formula & space group & case & theory & remark & result \\
\hline
NASICON NaSn$_{2}$P$_{3}$O$_{12}$ & R$\bar{3}$c, #167 & Mg-on-Na substitution ($\mathrm{Mg_{Na}}$) & r2SCAN with HSE06 band edges & - & zero phonon line (hole capture at charge -1) 3.56 eV; relaxation energy (hole capture at charge -1) 1.62 eV; mean phonon energy (hole capture at charge -1) 62 meV; classical barrier to nonradiative capture (hole capture at charge -1) 0.58 eV; emission peak if radiative (hole capture at charge -1) 1.94 eV; emission width at 300 K (hole capture at charge -1) 0.82 eV \\
InBa$_{2}$O$_{3}$F & P4/nmm, #129 & Ba-site vacancy ($\mathrm{V_{Ba}}$), crystallographic site 2c, frac. coords. [0.25, 0.25, 0.38] & r2SCAN with HSE06 band edges & further charges may be stable & zero phonon line (electron capture at charge -1) 2.85 eV; relaxation energy (electron capture at charge -1) 1.02 eV; mean phonon energy (electron capture at charge -1) 43 meV; lower bound on the Huang Rhys factor (electron capture at charge -1) 23.9; classical barrier to nonradiative capture (electron capture at charge -1) 0.82 eV; emission peak if radiative (electron capture at charge -1) 1.83 eV \\
Mo$_{4}$La$_{3}$O$_{16}$F & P$\bar{1}$, #2 & F-on-O antisite defect ($\mathrm{F_{O}}$), Wyckoff position 2i (0.45, 0.83, 0.0) & r2SCAN with HSE06 band edges & - & zero phonon line (hole capture at charge 0) 4.00 eV; relaxation energy (hole capture at charge 0) 1.17 eV; mean phonon energy (hole capture at charge 0) 79 meV; classical barrier to nonradiative capture (hole capture at charge 0) 1.72 eV; emission peak if radiative (hole capture at charge 0) 2.83 eV; emission width at 300 K (hole capture at charge 0) 0.75 eV \\
YAM (Al$_{2}$Y$_{4}$O$_{9}$) & - & native Y interstitial ($\mathrm{Y_{i}}$) & r2SCAN with HSE06 band edges & - & zero phonon line (hole capture at charge +2) 4.74 eV; relaxation energy (hole capture at charge +2) 1.09 eV; emission peak if radiative (hole capture at charge +2) 3.65 eV; emission width at 300 K (hole capture at charge +2) 0.67 eV \\
TiBaO$_{3}$ & Amm2, #38 & Cl-on-O substitution ($\mathrm{Cl_{O}}$), 4e site (0.5, 0.24, 0.27) & HSE06 & further charges may be stable; By its imaginary polar vibration the perfect crystal would distort at 0 K, and these numbers are for the undistorted form & zero phonon line (hole capture at charge 0) 3.36 eV; relaxation energy (hole capture at charge 0) 0.94 eV; mean phonon energy (hole capture at charge 0) 80 meV; lower bound on the Huang Rhys factor (hole capture at charge 0) 11.7; classical barrier to nonradiative capture (hole capture at charge 0) 1.55 eV; emission peak if radiative (hole capture at charge 0) 2.42 eV \\
Sc$_{2}$C$_{3}$N$_{6}$ & R$\bar{3}$c, #167 & Zn-on-Sc substitution ($\mathrm{Zn_{Sc}}$) & r2SCAN with HSE06 band edges & further charges may be stable & zero phonon line (electron capture at charge 0) 3.66 eV; relaxation energy (electron capture at charge 0) 0.77 eV; mean phonon energy (electron capture at charge 0) 62 meV; lower bound on the Huang Rhys factor (electron capture at charge 0) 12.5; classical barrier to nonradiative capture (electron capture at charge 0) 2.70 eV; emission peak if radiative (electron capture at charge 0) 2.88 eV \\
α-V2O5 & Pmmn & Si on V's site & r2SCAN+rVV10 with HSE06 band edges & - & zero phonon line (hole capture at charge -1) 1.94 eV; classical barrier to nonradiative capture (hole capture at charge -1) 0.23 eV \\
SiSe$_{2}$ & I4/mcm, #140 & As-on-Si substitution ($\mathrm{As_{Si}}$) & r2SCAN+rVV10 with HSE06 band edges & - & zero phonon line (hole capture at charge -1) 1.38 eV; relaxation energy (hole capture at charge -1) 0.46 eV; mean phonon energy (hole capture at charge -1) 22 meV; classical barrier to nonradiative capture (hole capture at charge -1) 0.47 eV; emission peak if radiative (hole capture at charge -1) 0.92 eV; emission width at 300 K (hole capture at charge -1) 0.37 eV \\
powellite (MoCaO$_{4}$) & - & Tb-on-Ca substitution ($\mathrm{Tb_{Ca}}$) & HSE06 & further charges may be stable & zero phonon line (hole capture at charge 0) 4.39 eV; relaxation energy (hole capture at charge 0) 1.01 eV; mean phonon energy (hole capture at charge 0) 87 meV; lower bound on the Huang Rhys factor (hole capture at charge 0) 11.6; classical barrier to nonradiative capture (hole capture at charge 0) 2.84 eV; emission peak if radiative (hole capture at charge 0) 3.38 eV \\
BaHfSi3O9 & P-6c2, No. 188 & hafnium antisite on the silicon site (Hf(Si)) & r2SCAN with HSE06 band edges & - & zero phonon line (electron capture at charge +1) 5.53 eV; relaxation energy (electron capture at charge +1) 1.47 eV; mean phonon energy (electron capture at charge +1) 67 meV; lower bound on the Huang Rhys factor (electron capture at charge +1) 21.7; classical barrier to nonradiative capture (electron capture at charge +1) 2.82 eV; emission peak if radiative (electron capture at charge +1) 4.06 eV \\
ordered Mg$_{0.5}$Zn$_{0.5}$Se & R3m, #160 & Zn-site vacancy ($\mathrm{V_{Zn}}$) & r2SCAN+rVV10 with HSE06 band edges & - & zero phonon line (electron capture at charge -1) 1.18 eV; relaxation energy (electron capture at charge -1) 0.43 eV; mean phonon energy (electron capture at charge -1) 30 meV; lower bound on the Huang Rhys factor (electron capture at charge -1) 14.4; classical barrier to nonradiative capture (electron capture at charge -1) 0.33 eV; emission peak if radiative (electron capture at charge -1) 0.75 eV \\
ZnMg$_{2}$Se$_{2}$S & Cmc2$_{1}$, #36 & Ni-on-Mg substitution ($\mathrm{Ni_{Mg}}$) & r2SCAN with HSE06 band edges & - & zero phonon line (hole capture at charge -1) 2.54 eV; relaxation energy (hole capture at charge -1) 0.27 eV; mean phonon energy (hole capture at charge -1) 31 meV; lower bound on the Huang Rhys factor (hole capture at charge -1) 8.6; classical barrier to nonradiative capture (hole capture at charge -1) 4.84 eV; emission peak if radiative (hole capture at charge -1) 2.28 eV \\
AlGaO$_{3}$ & Pna2$_{1}$, #33 & N-on-O substitution ($\mathrm{N_{O}}$), 4a position with (x, y, z) = (0.02, 0.68, 0.06) & r2SCAN with HSE06 band edges & - & zero phonon line (electron capture at charge 0) 3.20 eV; relaxation energy (electron capture at charge 0) 1.35 eV; mean phonon energy (electron capture at charge 0) 70 meV; lower bound on the Huang Rhys factor (electron capture at charge 0) 19.3; classical barrier to nonradiative capture (electron capture at charge 0) 0.63 eV; emission peak if radiative (electron capture at charge 0) 1.85 eV \\
Bi$_{2}$Si$_{3}$O$_{9}$ & P6$_{3}$/m, #176 & Si-site vacancy ($\mathrm{V_{Si}}$) & r2SCAN with HSE06 band edges & - & zero phonon line (hole capture at charge -4) 2.64 eV; relaxation energy (hole capture at charge -4) 0.95 eV; emission peak if radiative (hole capture at charge -4) 1.69 eV; emission width at 300 K (hole capture at charge -4) 0.55 eV \\
4H-SiC & P63mc & Cr on C's site, site 2a at 0 0 0.19 & HSE06 & further charges may be stable & zero phonon line (hole capture at charge 0) 2.19 eV; relaxation energy (hole capture at charge 0) 0.49 eV; mean phonon energy (hole capture at charge 0) 63 meV; lower bound on the Huang Rhys factor (hole capture at charge 0) 7.8; classical barrier to nonradiative capture (hole capture at charge 0) 1.46 eV; emission peak if radiative (hole capture at charge 0) 1.70 eV \\
AgYSe$_{2}$ & P2$_{1}$2$_{1}$2$_{1}$, #19 & Zr-on-Y substitution ($\mathrm{Zr_{Y}}$) & r2SCAN with HSE06 band edges & - & zero phonon line (hole capture at charge 0) 1.37 eV; relaxation energy (hole capture at charge 0) 0.24 eV; mean phonon energy (hole capture at charge 0) 23 meV; lower bound on the Huang Rhys factor (hole capture at charge 0) 10.7; classical barrier to nonradiative capture (hole capture at charge 0) 1.32 eV; emission peak if radiative (hole capture at charge 0) 1.13 eV \\
Hf3TiO8 & P-1 & Nb on Hf's site, site 2i at 0.22 0.79 0.77 & r2SCAN with HSE06 band edges & - & zero phonon line (hole capture at charge 0) 3.71 eV; relaxation energy (hole capture at charge 0) 0.47 eV; mean phonon energy (hole capture at charge 0) 83 meV; lower bound on the Huang Rhys factor (hole capture at charge 0) 5.7; classical barrier to nonradiative capture (hole capture at charge 0) 5.61 eV; emission peak if radiative (hole capture at charge 0) 3.24 eV \\
InAuZr & F$\bar{4}$3m, #216 & In-site vacancy ($\mathrm{V_{In}}$) & r2SCAN with HSE06 band edges & - & zero phonon line (electron capture at charge +2) 0.47 eV; relaxation energy (electron capture at charge +2) 0.05 eV; emission peak if radiative (electron capture at charge +2) 0.42 eV; emission width at 300 K (electron capture at charge +2) 0.12 eV \\
BiSbS$_{3}$ & Pnma, #62 & S-site vacancy ($\mathrm{V_{S}}$), crystallographic site 4c, frac. coords. [0.32, 0.25, 0.21] & r2SCAN+rVV10 with HSE06 band edges & further charges may be stable & zero phonon line (electron capture at charge +1) 1.01 eV; relaxation energy (electron capture at charge +1) 0.56 eV; mean phonon energy (electron capture at charge +1) 16 meV; lower bound on the Huang Rhys factor (electron capture at charge +1) 35.1; classical barrier to nonradiative capture (electron capture at charge +1) 0.09 eV; emission peak if radiative (electron capture at charge +1) 0.45 eV \\
Si$_{5}$O$_{25}$P$_{6}$ & R$\bar{3}$, #148 & F-on-O substitution ($\mathrm{F_{O}}$), Wyck. 18f, x/a = 0.06, y/b = 0.21, z/c = 0.96 & r2SCAN with HSE06 band edges & - & zero phonon line (hole capture at charge -1) 4.37 eV; relaxation energy (hole capture at charge -1) 1.78 eV; mean phonon energy (hole capture at charge -1) 78 meV; lower bound on the Huang Rhys factor (hole capture at charge -1) 22.9; classical barrier to nonradiative capture (hole capture at charge -1) 0.94 eV; emission peak if radiative (hole capture at charge -1) 2.59 eV \\
PtRb$_{2}$Cl$_{6}$ & Fm$\bar{3}$m, #225 & Sr-on-Rb substitution ($\mathrm{Sr_{Rb}}$) & r2SCAN+rVV10 with HSE06 band edges & further charges may be stable & zero phonon line (hole capture at charge 0) 2.10 eV; relaxation energy (hole capture at charge 0) 0.95 eV; mean phonon energy (hole capture at charge 0) 25 meV; lower bound on the Huang Rhys factor (hole capture at charge 0) 38.5; classical barrier to nonradiative capture (hole capture at charge 0) 0.34 eV; emission peak if radiative (hole capture at charge 0) 1.14 eV \\
WO$_{8}$P$_{2}$ & C2/m, #12 & Sb-on-W substitution ($\mathrm{Sb_{W}}$) & r2SCAN+rVV10 with HSE06 band edges & - & zero phonon line (hole capture at charge -1) 2.40 eV; relaxation energy (hole capture at charge -1) 1.17 eV; mean phonon energy (hole capture at charge -1) 71 meV; lower bound on the Huang Rhys factor (hole capture at charge -1) 16.5; classical barrier to nonradiative capture (hole capture at charge -1) 0.33 eV; emission peak if radiative (hole capture at charge -1) 1.23 eV \\
HfLiRbS$_{3}$ & Cmcm, #63 & Nb-on-Hf substitution ($\mathrm{Nb_{Hf}}$) & r2SCAN with HSE06 band edges & - & zero phonon line (hole capture at charge 0) 1.43 eV; relaxation energy (hole capture at charge 0) 0.57 eV; mean phonon energy (hole capture at charge 0) 34 meV; lower bound on the Huang Rhys factor (hole capture at charge 0) 16.7; classical barrier to nonradiative capture (hole capture at charge 0) 0.33 eV; emission peak if radiative (hole capture at charge 0) 0.87 eV \\
R-Nb$_{2}$O$_{5}$ & - & Hf-on-Nb substitution ($\mathrm{Hf_{Nb}}$) & r2SCAN with HSE06 band edges & - & zero phonon line (electron capture at charge 0) 2.57 eV \\
ordered Mg$_{0.75}$Hg$_{0.25}$Te & P$\bar{4}$3m, #215 & N-on-Te substitution ($\mathrm{N_{Te}}$) & r2SCAN+rVV10 with HSE06 band edges & - & zero phonon line (electron capture at charge 0) 1.56 eV; relaxation energy (electron capture at charge 0) 0.52 eV; mean phonon energy (electron capture at charge 0) 17 meV; lower bound on the Huang Rhys factor (electron capture at charge 0) 31.4; classical barrier to nonradiative capture (electron capture at charge 0) 0.52 eV; emission peak if radiative (electron capture at charge 0) 1.04 eV \\
Al$_{2}$Cu$_{2}$Se$_{3}$S & C2, #5 & N-on-S substitution ($\mathrm{N_{S}}$) & r2SCAN with HSE06 band edges & further charges may be stable & zero phonon line (electron capture at charge 0) 1.90 eV; relaxation energy (electron capture at charge 0) 0.14 eV; emission peak if radiative (electron capture at charge 0) 1.76 eV; emission width at 300 K (electron capture at charge 0) 0.20 eV \\
ordered Mg$_{0.5}$Hg$_{0.5}$O & C2/c, #15 & Hg-site vacancy ($\mathrm{V_{Hg}}$) & r2SCAN with HSE06 band edges & The perfect crystal gains by a distortion that a defect or a carrier set off in another calculation, so it is probably unstable at 0 K, and these numbers are for the undistorted form & zero phonon line (electron capture at charge -1) 1.70 eV; relaxation energy (electron capture at charge -1) 0.91 eV; mean phonon energy (electron capture at charge -1) 43 meV; lower bound on the Huang Rhys factor (electron capture at charge -1) 21.3; classical barrier to nonradiative capture (electron capture at charge -1) 0.17 eV; emission peak if radiative (electron capture at charge -1) 0.79 eV \\
Dy2OS2 & Pnma & Dy vacancy, site 4c at 0.16 0.25 0.76 & r2SCAN with HSE06 band edges & further charges may be stable & zero phonon line (hole capture at charge 0) 1.64 eV; relaxation energy (hole capture at charge 0) 1.31 eV; mean phonon energy (hole capture at charge 0) 20 meV; lower bound on the Huang Rhys factor (hole capture at charge 0) 65.6; classical barrier to nonradiative capture (hole capture at charge 0) 0.02 eV \\
SrYF5 & C2/c & S on F's site, site 4e at 0 0.88 0.25 & r2SCAN with HSE06 band edges & further charges may be stable & zero phonon line (electron capture at charge 0) 5.03 eV; relaxation energy (electron capture at charge 0) 1.63 eV; mean phonon energy (electron capture at charge 0) 44 meV; lower bound on the Huang Rhys factor (electron capture at charge 0) 36.9; classical barrier to nonradiative capture (electron capture at charge 0) 1.77 eV; emission peak if radiative (electron capture at charge 0) 3.40 eV \\
CdRb$_{2}$CsH$_{5}$ & I4/mcm, #140 & native H interstitial ($\mathrm{H_{i}}$) & r2SCAN with HSE06 band edges & - & zero phonon line (hole capture at charge -1) 2.26 eV; relaxation energy (hole capture at charge -1) 1.47 eV \\
t-AlF$_{3}$ & - & native F interstitial ($\mathrm{F_{i}}$) & r2SCAN with HSE06 band edges & - & zero phonon line (electron capture at charge 0) 6.24 eV; relaxation energy (electron capture at charge 0) 2.87 eV; emission peak if radiative (electron capture at charge 0) 3.37 eV; emission width at 300 K (electron capture at charge 0) 1.13 eV \\
β-BeO & - & Cu interstitial defect ($\mathrm{Cu_{i}}$) & r2SCAN with HSE06 band edges & further charges may be stable & zero phonon line (electron capture at charge +2) 6.39 eV; relaxation energy (electron capture at charge +2) 1.47 eV; mean phonon energy (electron capture at charge +2) 94 meV; classical barrier to nonradiative capture (electron capture at charge +2) 4.10 eV; emission peak if radiative (electron capture at charge +2) 4.92 eV; emission width at 300 K (electron capture at charge +2) 0.90 eV \\